- Zr2Ta2Au in I4/mmm: r2SCAN+D3(BJ)-ATM cell volume V (Z = 2) 194.5 Å³